DFT-r2SCAN predicts that Zr3NiRh2Al3 (space group P-62m) has an elastic modulus c11 of 234 GPa, an elastic modulus c12 of 94.7 GPa, an elastic modulus c13 of 139 GPa, an elastic modulus c33 of 191 GPa and an elastic modulus c44 of 88.6 GPa.

r2SCAN+rVV10 predicts that C9H9BN6O3 (space group P63/m) has an elastic modulus c11 of 45.9 GPa, an elastic modulus c12 of 23.6 GPa, an elastic modulus c13 of 0.6 GPa, an elastic modulus c33 of 26.1 GPa and an elastic modulus c44 of 0.6 GPa.

r2SCAN+rVV10 gives C9H16N3O2P (space group P2_1) an elastic modulus c11 of 23.5 GPa, an elastic modulus c12 of 7.9 GPa, an elastic modulus c13 of 8.2 GPa, an elastic modulus c22 of 24.9 GPa, an elastic modulus c23 of 13.5 GPa and an elastic modulus c33 of 19.1 GPa.

DFT-r2SCAN predicts that V4Rh (space group C2/m) has an elastic modulus c46 of -11.7 GPa.

r2SCAN+rVV10 gives WMo3Te4S4 (space group P-6m2) an elastic modulus c11 of 175 GPa, an elastic modulus c12 of 53.7 GPa, an elastic modulus c13 of 11.4 GPa, an elastic modulus c33 of 48.7 GPa and an elastic modulus c44 of 16.5 GPa.

DFT-r2SCAN gives La2Y5Sc2 (space group P-1) an elastic modulus c11 of 64.8 GPa, an elastic modulus c12 of 15.1 GPa, an elastic modulus c13 of 19.6 GPa, an elastic modulus c22 of 71.1 GPa, an elastic modulus c23 of 18.4 GPa and an elastic modulus c33 of 72.2 GPa.

DFT-r2SCAN gives Rb4Nb2Si8O23 (space group P-1) an elastic modulus c45 of -8.4 GPa, an elastic modulus c46 of -1.0 GPa and an elastic modulus c56 of 0.5 GPa.

DFT-r2SCAN gives MgPdGa2 (space group Cmcm) an elastic modulus c44 of 36.9 GPa, an elastic modulus c55 of 45.3 GPa and an elastic modulus c66 of 32.2 GPa.

DFT-r2SCAN gives MgPdZn3 (space group P2_1/m) an elastic modulus c44 of 30.9 GPa, an elastic modulus c55 of 37.1 GPa, an elastic modulus c66 of 42.3 GPa, an elastic modulus c15 of -1.3 GPa, an elastic modulus c25 of -10.3 GPa and an elastic modulus c35 of 13.4 GPa.

DFT-r2SCAN gives PtInGe (space group C2/m) an elastic modulus c44 of 64.9 GPa, an elastic modulus c55 of 61.8 GPa, an elastic modulus c66 of 45.1 GPa, an elastic modulus c15 of -14.0 GPa, an elastic modulus c25 of 7.5 GPa and an elastic modulus c35 of 0.4 GPa.

r2SCAN+rVV10 gives Ba8RhAu2 (space group C2/m) an elastic modulus c44 of 5.1 GPa, an elastic modulus c55 of 2.9 GPa, an elastic modulus c66 of 5.4 GPa, an elastic modulus c15 of 2.2 GPa, an elastic modulus c25 of -2.3 GPa and an elastic modulus c35 of -0.1 GPa.

DFT-r2SCAN gives CaRuRhSi2 (space group I-4m2) an elastic modulus c11 of 251 GPa, an elastic modulus c12 of 102 GPa, an elastic modulus c13 of 76.6 GPa, an elastic modulus c33 of 173 GPa, an elastic modulus c44 of 69.9 GPa and an elastic modulus c66 of 123 GPa.

DFT-r2SCAN gives Nb3SiB (space group Cmcm) an elastic modulus c44 of 125 GPa, an elastic modulus c55 of 138 GPa and an elastic modulus c66 of 154 GPa.

DFT-r2SCAN predicts that Y6GeP2Se3 (space group C2/m) has an elastic modulus c11 of 180 GPa, an elastic modulus c12 of 28.6 GPa, an elastic modulus c13 of 33.5 GPa, an elastic modulus c22 of 153 GPa, an elastic modulus c23 of 65.3 GPa and an elastic modulus c33 of 144 GPa.

DFT-r2SCAN predicts that Ta2O3(TeO3)2 (space group P2_1/c) has an elastic modulus c11 of 97.4 GPa, an elastic modulus c12 of 28.7 GPa, an elastic modulus c13 of 27.9 GPa, an elastic modulus c22 of 86.1 GPa, an elastic modulus c23 of 41.0 GPa and an elastic modulus c33 of 110 GPa.

r2SCAN+rVV10 gives C20H30N2O6P2 (space group P-1) an elastic modulus c45 of 1.8 GPa, an elastic modulus c46 of 0.1 GPa and an elastic modulus c56 of 3.8 GPa.

r2SCAN+U predicts that double perovskite Ca2MnReO6 has an elastic modulus c46 of 0.5 GPa.

r2SCAN+rVV10 gives Sn2Se2S (space group Cmc2_1) (remark: elastically unstable) an elastic modulus c44 of -4.8 GPa, an elastic modulus c55 of 10.4 GPa and an elastic modulus c66 of 25.8 GPa.

DFT-r2SCAN gives Mg3HfPt4 (space group Pmma) an elastic modulus c11 of 269 GPa, an elastic modulus c12 of 91.4 GPa, an elastic modulus c13 of 97.4 GPa, an elastic modulus c22 of 255 GPa, an elastic modulus c23 of 108 GPa and an elastic modulus c33 of 254 GPa.

DFT-r2SCAN gives Ba6Fe8S15 (space group I4/m) an elastic modulus c16 of 3.7 GPa.

DFT-r2SCAN predicts that La3Ni2Rh2As4 (space group P-3m1) has an elastic modulus c11 of 171 GPa, an elastic modulus c12 of 102 GPa, an elastic modulus c13 of 73.4 GPa, an elastic modulus c33 of 161 GPa, an elastic modulus c44 of 57.3 GPa and an elastic modulus c14 of -4.7 GPa.

r2SCAN+rVV10 predicts that PtSnS3 (space group Pnma) has an elastic modulus c11 of 40.9 GPa, an elastic modulus c12 of 32.3 GPa, an elastic modulus c13 of 28.2 GPa, an elastic modulus c22 of 153 GPa, an elastic modulus c23 of 28.0 GPa and an elastic modulus c33 of 42.1 GPa.

DFT-r2SCAN predicts that LaPd2SiP (space group I4mm) has an elastic modulus c11 of 204 GPa, an elastic modulus c12 of 80.3 GPa, an elastic modulus c13 of 97.8 GPa, an elastic modulus c33 of 201 GPa, an elastic modulus c44 of 71.0 GPa and an elastic modulus c66 of 53.2 GPa.

r2SCAN+rVV10 predicts that KNaCdSnS4 (space group I-4) has an elastic modulus c11 of 72.5 GPa, an elastic modulus c12 of 29.9 GPa, an elastic modulus c13 of 21.8 GPa, an elastic modulus c33 of 26.2 GPa, an elastic modulus c44 of 13.3 GPa and an elastic modulus c66 of 5.6 GPa.

DFT-r2SCAN gives La3Fe2Si2N3 (space group I4/mmm) an elastic modulus c11 of 191 GPa, an elastic modulus c12 of 110 GPa, an elastic modulus c13 of 84.1 GPa, an elastic modulus c33 of 288 GPa, an elastic modulus c44 of 73.4 GPa and an elastic modulus c66 of 80.0 GPa.

DFT-r2SCAN predicts that NiPt2In4 (space group R-3m) has an elastic modulus c11 of 117 GPa, an elastic modulus c12 of 92.4 GPa, an elastic modulus c13 of 97.3 GPa, an elastic modulus c33 of 153 GPa, an elastic modulus c44 of 39.1 GPa and an elastic modulus c14 of 5.2 GPa.

r2SCAN+U+rVV10 gives Cs2NaVCl6 (space group Fm-3m) an elastic modulus c11 of 51.8 GPa, an elastic modulus c12 of 14.9 GPa and an elastic modulus c44 of 15.0 GPa.

DFT-r2SCAN gives Y2TaPd9 (space group P4/mmm) an elastic modulus c11 of 245 GPa, an elastic modulus c12 of 119 GPa, an elastic modulus c13 of 118 GPa, an elastic modulus c33 of 236 GPa, an elastic modulus c44 of 86.4 GPa and an elastic modulus c66 of 93.3 GPa.

DFT-r2SCAN gives bodieite (Bi2(SO4)(TeO3)2) an elastic modulus c11 of 73.2 GPa, an elastic modulus c12 of 21.9 GPa, an elastic modulus c13 of 34.5 GPa, an elastic modulus c22 of 54.4 GPa, an elastic modulus c23 of 14.6 GPa and an elastic modulus c33 of 111 GPa.

r2SCAN+U predicts that Ba2MnIrO6 (space group Fm-3m) has an elastic modulus c11 of 200 GPa, an elastic modulus c12 of 97.5 GPa and an elastic modulus c44 of 78.1 GPa.

DFT-r2SCAN gives MnCr2Se4 (space group C2/m) an elastic modulus c44 of 46.6 GPa, an elastic modulus c55 of 38.9 GPa, an elastic modulus c66 of 26.9 GPa, an elastic modulus c15 of -6.8 GPa, an elastic modulus c25 of 2.8 GPa and an elastic modulus c35 of -5.1 GPa.

DFT-r2SCAN predicts that anticotunnite Mg2Si has an elastic modulus c44 of 17.1 GPa, an elastic modulus c55 of 38.9 GPa and an elastic modulus c66 of 20.5 GPa.